At the r2SCAN with HSE06 band edges level, a Mn atom occupying a Zn lattice site (MnZn) in Sr₂ZnMoO₆ (I4/m) (in the growth that favours it most) shows a formation energy with Fermi level at valence band top (charge -1) of 4.54 eV.
At the the Boltzmann equation for a metal (r2SCAN, scaled by Ziman's formula, with PBEsol's spin-orbit correction) level, IST (In₃SbTe₂) (Immm) shows a phonon-limited resistivity at 77 K by Ziman's formula in r2SCAN, with any correction for spin-orbit coupling of 3.88 μΩ cm.
At the r2SCAN+rVV10 level, AlSnS₂ (C2/c) shows an energy above hull of 104 meV/atom, a cohesive energy of 4.16 eV/atom, a density of 3.57 g/cm³ and a formation energy with spin-orbit coupling of -0.814 eV/atom.
At the r2SCAN level, Pd₆Cu₂Zn (Fmmm) shows a formation energy of -0.22 eV/atom.
At the HSE06+SOC level, an AlAs/In₀.₄₃₇₅Al₀.₅₆₂₅P heterostructure, pseudomorphic on GaAs(001) shows a hole barrier from the first layer into the second of 0.263 eV, a calculated first layer's gap of 1.97 eV and a calculated second layer's gap of 2.18 eV.
According to r2SCAN, TaMoPt₂ (I4/mmm) has a states at the Fermi level per eV per atom of its element (Ta 5d) of 0.40, a states at the Fermi level per eV per atom of its element (Mo 4d) of 1.17 and a states at the Fermi level per eV per atom of its element (Pt 5d) of 0.47.
At the HSE06 level, ZrNbMn₄ (P3̄m1) (remark: doubtful: the cells may be in different spin or electronic states, so their differences needn't come from the stated change) shows a volume of 17.2 Å³/atom.
At the r2SCAN level, TaFeNiRu (Pmmm) shows a colour CIELAB (L*) of 83, a colour CIELAB (a*) of 0.00, a colour CIELAB (b*) of 0.00 and a colour CIELAB (C*) of 0.00.
At the r2SCAN level, Ti₄VIn₃ (P4/mmm) shows a shear modulus of 53.4 GPa, a Young's modulus of 138 GPa, a Poisson ratio of 0.29, a density of 6.74 g/cm³, a hydrostatic bulk modulus of 109 GPa and a universal anisotropy index of 1.4.
At the r2SCAN level, the (110) surface of Mg2TaN3 (Cmc21) (ending in MgN over MgTaN) shows a surface energy of 2.31 J/m2.
At the r2SCAN level, Ta₂Fe₃Ru (P6₃/mmc) shows a volume of 13.9 Å³/atom.
According to r2SCAN, SrAgZn (Imm2) has a width of hyperbolic range of 0.00 eV and a mean interband ε2 from 800 to 2500 nm of 32.
At the PET-OMat-S (machine-learned potential) level, TiV₂Co₆Sn₃ (Immm) shows a volume of 13.8 Å³/atom.
According to r2SCAN, hexagonal lanthanum oxysulfide has a hole mass (in the ab plane) of 1.5 m_e and a hole mass (along c) of 3.1 m_e.
According to r2SCAN, LaMgPd₄Ga₂ (R3̄m) has an elastic constant (C11) of 169 GPa, an elastic constant (C12) of 101 GPa, an elastic constant (C13) of 75.2 GPa, an elastic constant (C33) of 139 GPa, an elastic constant (C44) of 24.7 GPa and an elastic constant (C14) of -9.1 GPa.
At the r2SCAN level, BaLaAuSi₃ (Fmmm) shows an electrons per atom (filled shells, Au 5d) of 9.6, a band centre from the Fermi level (filled shells, Au 5d) of -5.45 eV, an electrons per atom (filled shells, Si 3p) of 3.1 and a band centre from the Fermi level (filled shells, Si 3p) of -3.30 eV.
According to vdW-DF-cx, TaNb₃C₂N₂ (P3m1) (remark: doubtful: it includes the strain energy of another functional's geometry) has a formation energy of -0.95 eV/atom.
According to r2SCAN+rVV10, BaInP (Pnma) (at 300 K) has a frequency below which heat is carried in 100 nm grains (50%) of 47 cm-1 and a frequency below which heat is carried in 100 nm grains (90%) of 107 cm-1.
According to r2SCAN with HSE06 band edges, a S-on-Te antisite defect (STe) in LaCuTeS (P2₁/c) (in the growth that favours it most) has a formation energy with Fermi level in mid gap of 0.30 eV.
At the r2SCAN+rVV10 level, MgAl2Te4 (I-4) shows a shear modulus of 17 GPa and a Young's modulus of 44 GPa.
According to MACE-MPA-0 (machine-learned potential), CdLa₂PbO₆ (R3) has a bulk modulus of 92 GPa.
According to r2SCAN+rVV10, amorphous La61Al39 oxynitride with 5% N (remark: a learned potential made the glass; this method failed its lab check; its conductivities tend to be low) has a Allen-Feldman thermal conductivity (600 K) of 0.851 W/(m K).
At the vdW-DF2 level, Mg2C3 (C2/m) shows a formation energy of -0.12 eV/atom. As measured, Mg2C3 (Pnnm) has a formation enthalpy of 79.5 kJ/mol, or 0.165 eV/atom (298 K).
At the r2SCAN level, Sc₆In₂C (Fm3̄m) shows a log moment slope with log volume of 1.44 and a hydrostatic bulk modulus of 76.2 GPa.